Computed values

r2SCAN+U predicts that Ba2PuNbO6 (space group C2/m) has a quadrupole coupling size (Nb) of 5.27 MHz and a highest NQR line (Nb) of 0.870 MHz. r2SCAN+rVV10 gives C16H22F4I2N2 (space group No. 2) a quadrupole coupling size (I) of 2171 MHz and a highest NQR line (I) of 650 MHz.